First-principles data

Compound & Space group & System & Functional & Result \\
\hline
Ti$_{3}$Cu$_{3}$O & Fd-3m & - & r²SCAN, harmonic & DFT (r2SCAN) vibrational entropy at T = 298 K 185.5 J/(mol K); frequency of the top phonon branch at Γ at the r2SCAN level, ignoring LO-TO splitting 509 cm-1; most negative vibrational frequency with the r2SCAN meta-GGA (0 if all frequencies are real) 0 cm-1; lowest zone-centre optical mode frequency calculated with r2SCAN (negative if imaginary) 97 cm-1; avg. phonon freq. (DFT, r2SCAN) 233 cm-1; zero-point vibrational energy (ZPVE) from the r2SCAN meta-GGA 43.3 meV/atom \\
TiVIn$_{2}$ & P4/mmm & - & DFT (r2SCAN) & distance to the convex hull 54 meV/atom; E$_{coh}$ per atom 3.68 eV/atom; N(E$_{F}$) 0.61 per eV per atom; bare electronic specific heat coefficient γ 5.76 mJ/(mol K²); density 7.24 g/cm^3 \\
Ca$_{5}$Si$_{2}$N$_{6}$ & C2/m & - & r²SCAN, harmonic, at constant volume & harmonic heat capacity C$_{V}$ at 298 K (r2SCAN) 238 J/(mol K) \\
Mg$_{2}$NbIr & F-43m & (110) face, 4.5 Å thick film & PBEsol+DMFT & γ 7.524 mJ/(mol K²) \\
Y$_{2}$B$_{5}$ & C2/c & - & DFT (r2SCAN) & distance to the convex hull 11 meV/atom; E$_{coh}$ per atom 6.26 eV/atom; N(E$_{F}$) 0.19 per eV per atom; bare electronic specific heat coefficient γ 3.08 mJ/(mol K²); density 4.37 g/cm^3 \\
IrPtZn$_{6}$ & Pmm2 & - & DFT (r2SCAN) & distance to the convex hull 14 meV/atom; E$_{coh}$ per atom 3.05 eV/atom; N(E$_{F}$) 0.29 per eV per atom; bare electronic specific heat coefficient γ 5.44 mJ/(mol K²); density 11.67 g/cm^3; formation enthalpy with spin-orbit coupling -0.330 eV/atom \\
LaCuOTe & P4/nmm & element: Cu & a learned potential, harmonic, at constant volume, without any electrons' part, on a structure that the potential relaxed and DFT didn't & harmonic phonon heat capacity at 298 K calculated with a machine-learned potential 91.6 J/(mol K) \\
TiAu$_{3}$Al & Pm-3m & - & DFT (r2SCAN) & distance to the convex hull 83 meV/atom; E$_{coh}$ per atom 4.09 eV/atom; N(E$_{F}$) 0.59 per eV per atom; bare electronic specific heat coefficient γ 6.95 mJ/(mol K²); density 12.99 g/cm^3; formation enthalpy with spin-orbit coupling -0.408 eV/atom \\
CsOsTaO$_{6}$ & Imma & - & DFT (r2SCAN) & distance to the convex hull 7 meV/atom; E$_{coh}$ per atom 5.87 eV/atom; N(E$_{F}$) 0.49 per eV per atom; bare electronic specific heat coefficient γ 10.44 mJ/(mol K²); density 7.22 g/cm^3; formation enthalpy with spin-orbit coupling -2.115 eV/atom \\
ZrFeP & Pnma & - & DFT (r2SCAN) & V(300 K) 14.70 Å³/atom; mass density at 300 K 6.71 g/cm^3; static bulk modulus 156 GPa; inverse compressibility at 0 K 153 GPa; inverse compressibility at 300 K 150 GPa; isobaric heat capacity at 300 K 69.0 J/(mol K) \\
Mg2Ni2RhZn5 & P4/mbm & - & DFT (r2SCAN) & distance to the convex hull 65 meV/atom; E$_{coh}$ per atom 2.83 eV/atom; N(E$_{F}$) 0.35 per eV per atom; bare electronic specific heat coefficient γ 8.3 mJ/(mol K²); density 7.02 g/cm^3 \\
HfZnIn$_{2}$ & P4/mmm & - & DFT (r2SCAN) & distance to the convex hull 35 meV/atom; E$_{coh}$ per atom 3.36 eV/atom; N(E$_{F}$) 0.27 per eV per atom; bare electronic specific heat coefficient γ 2.60 mJ/(mol K²); density 9.98 g/cm^3; formation enthalpy with spin-orbit coupling -0.203 eV/atom \\